We ran r2SCAN with HSE06 band edges on IrSi on Ge(001) and found that its electron injection barrier is 0.592 eV and its hole injection barrier is 0.0610 eV.
We ran r²SCAN on ScIr on InAlAs2(001) and found that its specific interfacial energy is 0.51 J m-2.
When BiAgGe2S6 in C2/c is calculated with r²SCAN, the conduction-band density-of-states effective mass is 1.0 m_0, the effective density of states in the conduction band at 300 K is 2.5e+19 cm^-3, the energy separation between the two lowest conduction bands is 0.51 eV, the hole effective mass mp* is 0.91 m_0, the mdh* is 0.95 m_0 and the effective density of states at the valence band edge at 300 K is 2.3e+19 cm^-3.
When substitutional Ni on the Nb site in NbO5As in P4/n is calculated with r2SCAN with HSE06 band edges (remark: further charges may be stable), the (-/3-) level relative to the valence band maximum is 2.60 eV and the (-/3-) level's depth below the conduction band minimum is 2.24 eV.